## Ag2TeSeS2 (space group Cmc2_1)
r2SCAN+rVV10 shifted to the HSE06 gap results
na(589 nm): 3.63
refractive index along the b axis at 589 nm: 3.06
RI at 589 nm (along c): 3.29

## CrB-type nickel monoboride
r2SCAN+rVV10 results
shear modulus G: 124 GPa
Young's modulus (Y): 324 GPa

## LiFeV(P2O7)2 (space group P1)
HSE06 results
theoretical band gap Eg: 3.01 eV

## La4C2N5 (space group C2/m)
r2SCAN results
stiffness coefficient c44: 57.5 GPa
stiffness coefficient c55: 89.9 GPa
stiffness coefficient c66: 60.8 GPa
stiffness coefficient c15: 10.7 GPa
stiffness coefficient c25: -11.9 GPa
stiffness coefficient c35: 3.1 GPa

## ordered Mg0.5Hg0.5Se (space group Pmn2_1)
r2SCAN and r2SCAN+rVV10 results
remark: signs depend on the cell's orientation
r13 (electronic contribution): 4.27 pm/V
r51 (electronic contribution): 4.71 pm/V
r23 (electronic contribution): -3.88 pm/V
r42 (electronic contribution): -3.92 pm/V
r33 (electronic contribution): -0.41 pm/V

## NaBiCl6 (space group R-3m)
GW (G0W0 from HSE06) results
theoretical band gap Eg: 3.35 eV

## (NF3)2·HF (space group C2)
HSE06 results
theoretical minimum vertical gap between the valence and conduction bands: 8.74 eV

## RhRu6 (space group R-3m)
SG4 results
volume per atom: 13.4 A^3/atom

## henmilite Ca2Cu[B(OH)4]2(OH)4 (space group P-1)
HSE06 results
magnitude of the largest Cu magnetic moment within atomic spheres: 0.73 Bohr magnetons

## Nb3Mo2Cu2 (space group R3m), under 4.5 GPa pressure
AM05 results
remark: doubtful: the average over energy may be far from the value at the Fermi level itself, and can even change the other way
density of states within about 0.2 eV of the Fermi energy: 1.101 states/eV per atom

## BaSiO3 (space group C2/c), at 600 K
r2SCAN results
upper cut-off frequency enclosing 50% of the integrated spectral thermal conductivity κ(ω) for 100 nm grains: 49 cm⁻¹
upper cut-off frequency enclosing 90% of the integrated spectral thermal conductivity κ(ω) for 100 nm grains: 220 cm⁻¹

## Ti3VN4 (space group Pm-3m)
r2SCAN results
remark: metallic, and in good metals electrons carry most of the heat
B/G: 1.43
P-wave velocity VP: 10.0 km/s
vt: 6.04 km/s
average sound velocity: 6.68 km/s
characteristic Debye temperature Θ: 942 K
minimum lattice contribution to the thermal conductivity: 2.8 W/(m·K)

## Na6InBr8 (space group Fm-3m)
HSE06 results
theoretical band gap Eg: 0.62 eV

## SrNi3(CO3)4 (space group R32)
r2SCAN+U results
stiffness coefficient c11: 231 GPa
stiffness coefficient c12: 126 GPa
stiffness coefficient c13: 80.6 GPa
stiffness coefficient c33: 136 GPa
stiffness coefficient c44: 39.3 GPa
stiffness coefficient c14: 22.5 GPa

## Cr2RhB2 (space group Immm)
r2SCAN results
plasma energy ħω_p: 2.40 eV
root mean square (RMS) electron velocity on the Fermi surface: 2.26 ×10⁵ m/s
bulk resistivity × electron mean free path: 20.7 ×10⁻¹⁶ Ω m²
minimum plasma energy ħω_p: 2.06 eV
plasma frequency along the direction where it is highest: 2.76 eV
resistivity scaling figure of merit ρλ for the best axis: 16.2 ×10⁻¹⁶ Ω m²

## TiTa2VS8 (space group P2/m)
HSE06+D3(BJ) results
formation energy per atom: -1.34 eV/atom